Crystal; Functional; Remark; Result
cubic CdS (100) with a C49 ZrSi2 (010) overlayer; r2SCAN+rVV10 with HSE06 band edges; this method failed a lab check: a barrier's change between two metals on one substrate; "electron barrier 0.08 eV; hole barrier 2.03 eV"
orthorhombic Zn2SnO4 (011) [spinel (111)] with a 413 MAX phase AlTi4N3 (0001) overlayer, coincidence cell 2; r2SCAN+rVV10 with HSE06 band edges; this method failed a lab check: a barrier's change between two metals on one substrate; "electron barrier 0.0185 eV; hole barrier 2.80 eV"
Ge (111) covered by TiS; r2SCAN with HSE06 band edges; this method failed its lab check; "electron barrier 0.52 eV; hole barrier 0.13 eV"
ZnTe (110) covered by Al; r2SCAN with HSE06 band edges; "this method failed a lab check: a barrier's change between two contacts on one III–V crystal; this method failed a lab check: a barrier's change between two nitrides or other such compounds on Si or Ge"; "electron barrier 1.10 eV; hole barrier 0.85 eV"
cubic GeTe (110) with a monoclinic NbAs2 (001) overlayer; r2SCAN+rVV10 with HSE06 band edges; this method failed a lab check: a barrier's change between two metals on one substrate; "electron barrier 0.199 eV; hole barrier 0.0826 eV"
InAs (001) covered by Lu; r2SCAN with HSE06 band edges; "this method failed a lab check: a barrier's change between two contacts on one III–V crystal; this method failed a lab check: a barrier's change between two nitrides or other such compounds on Si or Ge"; "electron barrier -0.69 eV; hole barrier 0.94 eV"
W2B on Ge(001); r2SCAN with HSE06 band edges; this method failed its lab check; "electron barrier 0.57 eV; hole barrier 0.08 eV"
I4/mmm Pa(110) on I-42d ZnSiAs2(101); r2SCAN+rVV10 with HSE06 band edges; this method failed a lab check: a barrier's change between two metals on one substrate; "electron barrier 0.84 eV; hole barrier 0.85 eV"
rock-salt NiO (100) with a cubic TiC (100) overlayer; r2SCAN+rVV10 with HSE06 band edges; this method failed a lab check: a barrier's change between two metals on one substrate; "electron barrier 2.36 eV; hole barrier 2.27 eV"
rhombohedral InSe (0001) with a cubic NiAl (111) overlayer; r2SCAN+rVV10 with HSE06 band edges; this method failed a lab check: a barrier's change between two metals on one substrate; "electron barrier -0.17 eV; hole barrier 1.29 eV"
rhombohedral RbLaS2 (10-11) with a tetragonal Mo5Si3 (110) overlayer; r2SCAN+rVV10 with HSE06 band edges; this method failed a lab check: a barrier's change between two metals on one substrate; "electron barrier 0.685 eV; hole barrier 2.74 eV"
kesterite Cu2ZnGeTe4 (001) with a hexagonal WC (10-10) overlayer; r2SCAN+rVV10 with HSE06 band edges; this method failed a lab check: a barrier's change between two metals on one substrate; "electron barrier 0.20 eV; hole barrier 0.19 eV"
AlN (000-1) covered by La2Ni3; r2SCAN with HSE06 band edges; this method failed its lab check; "electron barrier 2.68 eV; hole barrier 2.93 eV"
orthorhombic SrBi2Ta2O9 (100) with an orthorhombic Y3Ge5 (011) overlayer; r2SCAN+rVV10 with HSE06 band edges; this method failed a lab check: a barrier's change between two metals on one substrate; "electron barrier 0.22 eV; hole barrier 3.51 eV"
Pnma Ni2Si(001) on F-43m LuNiSb(110); r2SCAN+rVV10 with HSE06 band edges; this method failed a lab check: a barrier's change between two metals on one substrate; "electron barrier 0.33 eV; hole barrier 0.02 eV"
SiGe (110) covered by W2B; r2SCAN with HSE06 band edges; this method failed its lab check; "electron barrier 0.63 eV; hole barrier 0.41 eV"
P4/mmm FePt(101) on Pn-3m SiC2N4(111); r2SCAN+rVV10 with HSE06 band edges; this method failed a lab check: a barrier's change between two metals on one substrate; "electron barrier 2.91 eV; hole barrier 2.65 eV"
orthorhombic Zr3N4 (100) with a WC-type MoP (0001) overlayer; r2SCAN+rVV10 with HSE06 band edges; this method failed a lab check: a barrier's change between two metals on one substrate; "electron barrier 0.132 eV; hole barrier 1.82 eV"
6H-SiC (000-1) covered by CaAu5; r2SCAN with HSE06 band edges; this method failed its lab check; "electron barrier 0.60 eV; hole barrier 2.31 eV"
rock salt-structured MgO (110) covered by W (110); r2SCAN+rVV10 with HSE06 band edges; -; electron barrier 2.45 eV
cubic C (110) with a cubic NiAl (110) overlayer; r2SCAN+rVV10 with HSE06 band edges; this method failed a lab check: a barrier's change between two metals on one substrate; "electron barrier 3.99 eV; hole barrier 1.32 eV"
β-Ga2O3 (001) covered by ScAg4; r2SCAN with HSE06 band edges; this method failed its lab check; "electron barrier -0.14 eV; hole barrier 4.33 eV"
stannite Ag2ZnSnS4 (110) with an orthorhombic TiGe2 (111) overlayer; r2SCAN+rVV10 with HSE06 band edges; this method failed a lab check: a barrier's change between two metals on one substrate; "electron barrier -0.02 eV; hole barrier 1.34 eV"
CdZnTe2 (001) covered by K; r2SCAN with HSE06 band edges; "this method failed a lab check: a barrier's change between two contacts on one III–V crystal; this method failed a lab check: a barrier's change between two nitrides or other such compounds on Si or Ge"; "electron barrier 0.24 eV; hole barrier 1.24 eV"